First-principles data

formula, symmetry, functional, result
UO3, P212121, r²SCAN, unit-cell volume 215.8 Å³; number of formula units Z 4
Mg₂Ca₆N, Fm-3m, r²SCAN, cell volume V (Z = 4) 1105 Å³
Mn₂Al₂BaO₈, P-3, GGA-PBEsol, unit cell volume (Z = 1) 203.4 Å³
Sn2Ge5C, Cmm2, GFN1-xTB (tight binding), unit cell volume (Z = 2) 354.9 Å³; volume per atom 22.18 Å³